Computed values

MoCu (Pm-3m, no. 221)
functional: RPA@r2SCAN
energy relative to the Pmma structure: 258.7 meV/atom